r2SCAN predicts that the SrIrP(100) surface (space group P213, no. 198) (top layer Ir, then Sr) has a workfunction of 3.17 eV. r2SCAN + SOC predicts that CB electrons in cobaltite (CoAsS) (remark: The undoped crystal's own electrons and holes change the coefficient by 10 μV/K or more up to 10¹⁹ per cm³ at 900 K, and the second set's often at heavier doping and lower temperature too. Those values hang on the gap, and on giving electrons and holes the same relaxation time. r2SCAN usually makes a gap too narrow. HSE06 gives these bands a gap of 1.73 eV) has a Seebeck coefficient at room temperature and a carrier concentration of 1e+18 cm⁻³ of -703 μV/K, a Seebeck coefficient at room temperature and a carrier concentration of 1e+19 cm⁻³ of -505 μV/K, a Seebeck coefficient at room temperature and a carrier concentration of 1e+20 cm⁻³ of -310 μV/K and a Seebeck coefficient at room temperature and a carrier concentration of 1e+21 cm⁻³ of -136 μV/K. r2SCAN+rVV10 predicts that AgMn2InSe4 (space group I-42m) has a maximum local spin magnetic moment μ_spin within a sphere of 4.23 μ_B, a mean spin splitting ⟨ΔEs⟩ of the filled bands (topmost 1 eV) of 0.030 eV, an average spin splitting in the lowest 1 eV of unoccupied states of 0.003 eV and a min E(other magnetic orders) − min E(altermagnetic orders) of 6.2 meV per magnetic atom. r2SCAN predicts that Pd2PtC2 (space group C2, no. 5) has a volume per atom of 12.5 Å^3/atom. LDA predicts that IrNiSi4 (space group R-3m, no. 166) ([0001] axis strained uniaxially by -0.8%) has a volume per atom of 13.9 Å^3/atom. PET-OMat-S+D3(BJ) (machine-learned potential) gives CTe2 (space group Pa-3, no. 205) (3 GPa) a min. optical phonon freq. at Γ (imag. as negative) of 15.26 cm⁻¹. r2SCAN gives melilite-type Ba2CuGe2O7 a Cu quadrupolar coupling constant CQ (absolute value) of 94.3 MHz, a highest-frequency Cu NQR line of 47.1 MHz, a main component Vzz of the EFG tensor at Ge of 8.81 ×10²¹ V/m², a Ge quadrupolar asymmetry parameter ηQ of 0.57, a Ge quadrupolar coupling constant CQ (absolute value) of 41.7 MHz and a highest-frequency Ge NQR line of 6.77 MHz. r2SCAN gives Co3Sn5Ge (space group C2/m, no. 12) (remark: metallic, and in good metals electrons carry most of the heat) a ratio of bulk modulus to shear modulus of 1.83, a longitudinal elastic wave velocity (vl) of 4.45 km/s, a shear wave velocity of 2.50 km/s, an average sound velocity of 2.78 km/s, a T_Debye of 302 K and a minimum lattice contribution to the thermal conductivity of 0.70 W/mK. r2SCAN predicts that La2Pd4Cu3 (space group Cmce, no. 64) has a formation energy of -0.54 eV atom⁻¹. r2SCAN+rVV10 gives C7H8IN (space group P212121, no. 19) a main component Vzz of the EFG tensor at N of -8.49 ×10²¹ V/m², a N quadrupolar asymmetry parameter ηQ of 0.22, a N quadrupolar coupling constant CQ (absolute value) of 4.19 MHz, a highest-frequency N NQR line of 3.38 MHz, a main component Vzz of the EFG tensor at I of 104 ×10²¹ V/m² and an I quadrupolar asymmetry parameter ηQ of 0.05. r2SCAN predicts that NiAs-type ScTe (space group P63/mmc) has a unit-cell parameter a of 4.136 angstrom, a unit-cell parameter c of 6.924 angstrom, a mass density of 5.586 g cm⁻³, an average distance from each atom to its closest neighbor of 2.950 angstrom, a minimum first-shell coordination distance d_min of Sc of 2.950 angstrom and a maximum distance from Sc to its first-shell neighbors of 2.950 angstrom. In the lab, it shows a = 4.12, c = 6.748 Å (NiAs type) and a density of 5.65 g/cm³ (hexagonal, 298 K). r2SCAN gives BaCa2F6 (space group C2/m, no. 12) (for T = 300 K) a cutoff frequency for 50% of the phonon heat transport in 100 nm grains of 66 cm⁻¹ and a cutoff frequency for 90% of the phonon heat transport in 100 nm grains of 250 cm⁻¹. r2SCAN gives LaGaO2S (space group P4mm, no. 99) (remark: has imaginary modes) a most negative phonon frequency of -186 cm⁻¹, a maximum phonon frequency of 585 cm⁻¹ and a highest long-wavelength LO phonon frequency ωLO of 526 cm⁻¹. r2SCAN+rVV10 gives non-crystalline Zn0.71Ga0.29O1.145 (remark: a learned potential made the glass) a ρ of 5.377 g cm⁻³, a tensile modulus of 89.814 GPa, a ⟨CN_cation⟩ of 4.184, an average bond length d_avg of 1.952 angstrom and an energy of formation from the elements of -1.694 eV atom⁻¹. HSE06 gives C28H24N2O4S2 (space group P-1, no. 2) a computed minimum direct band gap of 3.45 eV and a computed band gap including spin-orbit coupling of 3.45 eV. r2SCAN predicts that Bi4O7 (space group P-1) has a ratio of bulk modulus to shear modulus of 1.92, a longitudinal elastic wave velocity (vl) of 3.83 km/s, a shear wave velocity of 2.12 km/s, an average sound velocity of 2.36 km/s, a T_Debye of 281 K and a minimum lattice contribution to the thermal conductivity of 0.72 W/mK. r2SCAN+rVV10 gives Fr2MnSe2 (space group Ibam, no. 72) a main component Vzz of the EFG tensor at Fr of -9.63 ×10²¹ V/m², a Fr quadrupolar asymmetry parameter ηQ of 0.14, a main component Vzz of the EFG tensor at Mn of -1.84 ×10²¹ V/m², a Mn quadrupolar asymmetry parameter ηQ of 0.26, a Mn quadrupolar coupling constant CQ (absolute value) of 14.7 MHz and a highest-frequency Mn NQR line of 4.34 MHz. r2SCAN+U gives SrGe2VO7 (space group C2) an oxygen 2p occupation number per atom of 5.0 and an occupied O 2p band centre relative to the VBM of -3.19 eV. r2SCAN predicts that Ba2GaSn2 (space group Amm2, no. 38) has an unscreened plasma energy of the conduction electrons of 3.77 eV, a minimum Drude plasma frequency over polarization directions of 1.89 eV, a lowest plasmon energy of 10.11 eV, a −ε1/ε2 at 633 nm of 0.17, a solar-weighted absorptance of an optically thick sample of 51 % and a daylight transmission at 10 nm thickness of 42 %. r2SCAN with HSE06 band edges predicts that a vacancy on the tin sublattice (V_Sn) in Ba3Sn2 (space group P43212, no. 96) (under the most favorable growth conditions for the defect) has a formation energy (charge +2, Fermi level at VBM) of 0.62 eV, a formation energy (charge +1, Fermi level at VBM) of 1.30 eV and a formation energy (charge 0, Fermi level at VBM) of 2.04 eV. r2SCAN predicts that RbNp2F11 (space group Ibam) has a net spin moment of 0.00 μB per atom. r2SCAN gives Zn3V2TeO10 (space group P21/c, no. 14) an E(VB) − E(VB−1) of 0.00 eV. LDA predicts that Pd2CuIn (space group P4/mmm, no. 123) (with the lattice vectors of Ag2CuIn) has a density of states within about 0.2 eV of the Fermi energy of 0.337 states/eV per atom. HSE06 gives the PbFCl-type LaSF(111) surface (top layer La, then S, from the bulk band edges) an E_vac − E_CBM of 2.60 eV.